DFT results

According to r²SCAN with HSE06 band edges, O on As's site in GaAl2As3 [Cc] (site 4a at 0.37 0.25 0.63, in the growth that favours it most) (remark: further charges may be stable) has a formation energy (charge +1, Fermi level at VBM) of 1.69 eV, a formation energy (charge 0, Fermi level at VBM) of 2.90 eV and a formation energy (charge -1, Fermi level at VBM) of 4.07 eV.
According to DFT-r2SCAN, Nb6FeRh [Pm-3] has a shear modulus of 82.7 GPa, a modulus of elasticity of 217 GPa, a ν of 0.31, a volumetric mass density of 8.82 g/cc, a bulk modulus under hydrostatic loading of 193 GPa and a universal anisotropic index of 0.68.
According to r²SCAN with HSE06's shift, amorphous Si67Ti15Al10P8 oxide (remark: a learned potential made the glass) has a calculated optical band gap Eg from the Tauc plot of 4.716 eV and a refractive index at a wavelength of 633 nm of 1.583.
According to DFT-r2SCAN, CaLaPuN3 [P2_1/m] has a Vzz(Ca) of -0.73 ×10²¹ V/m², an EFG asymmetry parameter η at the Ca site of 0.11, a magnitude of CQ(Ca) of 0.717 MHz, a highest NQR transition frequency for Ca of 0.153 MHz, a Vzz(La) of -7.98 ×10²¹ V/m² and an EFG asymmetry parameter η at the La site of 0.27.
At the DFT-r2SCAN level, Sn substituting for Pt in Cr3PtN [Pm-3m] (14.3% Sn) (remark: doubtful: the cells may be in different spin or electronic states, so their differences needn't come from the stated change) shows a total spin magnetic moment of the cell of 41.69 μ_B.
According to r²SCAN+U, Sr2NiIrO6 [P2_1/c] has an E_hull of 0.0 meV atom⁻¹, a volumetric mass density of 7.12 g/cc and a formation enthalpy with spin-orbit coupling of -2.022 eV per atom.
At the DFT-HSE06 level, hexagonal U3O8 (starting from the P-62m structure) shows a magnetization M of 0.18 μB/atom.
At the DFT-r2SCAN level, MgPd5 [Cmmm] ((001) plane strained biaxially by +1.2%) shows a lowest Γ-point phonon frequency excluding acoustic modes (imaginary reported as negative) of 113.5 cm-1.
At the DFT-r2SCAN level, SrBiO2Br [Cmcm] (absolute temperature 300 K) shows a median speed of heat-carrying phonons along the highest-κ direction of 1.8 km/s and a median τph (heat carriers, highest-κ direction) of 8.6 ps.
According to r²SCAN+rVV10, Cs2LiEuBr6 [Fm-3m] has a CBM effective mass of 12.00 m₀.
According to DFT-r2SCAN, M'-LuTaO4 [P2/c] has a volumetric mass density of 9.77 g/cc, a formation energy with respect to competing phases of -64 meV atom⁻¹ and a cohesion energy of 7.47 eV per atom. Experimentally, LuTaO4 (phase not stated) has a density of 9.75 g/cm³.
According to r²SCAN+rVV10, a Pm-3m Ti3InN(111)/P6_3/m Si3N4(10-10) stack has a closest atomic contact across the interface of 1.98 angstrom and an interface dipole (ID) of -0.37 eV.